Simulation summary

PBEsol gives BaAlGeH (space group P3m1) (+1.5% uniaxial strain along [0001], other dimensions held) a conduction-band effective mass of 0.25 mₑ.